DFT results

Q: What does r2SCAN with spin–orbit coupling give for NaGaBr4 (sodium tetrabromogallate) (Pnma, No. 62)?
A: The valence spin splitting is 0.00 meV, the valence spin splitting coefficient α is 0.00 eV Å, the conduction spin splitting is 0.00 meV and the conduction spin splitting coefficient α is 0.00 eV Å.

Q: What does r2SCAN+rVV10 give for Hf1 Rh4 Sb1 Sc3 Te3 (P-42m, No. 111)?
A: The energy of formation is -1.1 eV/atom.

Task: estimate the r2SCAN+rVV10 result for Cd1 Cu2 Ge1 Te4 (I-42m, No. 121).
Answer: thermal pressure at 300 K (a) 1.5 MPa/K, thermal pressure at 300 K (b) 1.5 MPa/K and thermal pressure at 300 K (c) 1.4 MPa/K

Task: estimate the r2SCAN result for the (10-10) surface of 14H-silicon carbide (outermost layer SiC (out of Si5C5), subsurface Si3C3 (out of Si5C5) and Si4C4, from the bulk band edges).
Answer: surface ionization energy 5.9 eV
When SiC (cubic, F-43m) is measured, the surface ionisation energy is 7 eV (photoemission threshold).

Q: What does r2SCAN+U give for Cl1 Cu1 La1 O7 Ta2 (P4/mmm, No. 123)?
A: The nearest neighbours (Ta–O) is 1.78 Å, the nearest neighbours (Cu–O) is 1.84 Å, the nearest neighbours (La–O) is 2.66 Å and the nearest neighbours (Cu–Cl) is 2.73 Å.

Task: estimate the r2SCAN result for Cu1 O7 S2 (P-1, No. 2).
Answer: vibrational free energy (50 K) 96 meV/atom, vibrational free energy (100 K) 94 meV/atom, vibrational free energy (200 K) 85 meV/atom, vibrational free energy (298 K) 70 meV/atom, vibrational free energy (600 K) -7 meV/atom and vibrational free energy (1000 K) -160 meV/atom

Task: estimate the r2SCAN+rVV10 result for As1 Cu2 K4 Sb1 (Amm2, No. 38).
Answer: electron mass (along a) 0.23 m_e, electron mass (along c) 0.74 m_e and electron mass (along b) 0.78 m_e

Q: What does r2SCAN+rVV10 give for La3IrBiO (P21/m)?
A: The reflectance (450 nm) is 41 %, the reflectance (550 nm) is 46 %, the reflectance (633 nm) is 41 % and the reflectance (650 nm) is 40 %.

Q: What does r2SCAN+rVV10 give for Cl8 Hg1 Sn3 Tl2 (R3m, No. 160)?
A: The energy of formation is -1.0 eV/atom.

Q: What does r2SCAN+rVV10 give for the (001) surface of SrScBi (I4/mmm)?
A: The work function is 2.2 eV.

Task: estimate the r2SCAN result for B2 Ba1 Be2 O6 (Fddd, No. 70).
Answer: bulk modulus 95 GPa

Task: estimate the r2SCAN result for Ir3 Rh1 S8 Zn2 (P-43m, No. 215).
Answer: bulk modulus 120 GPa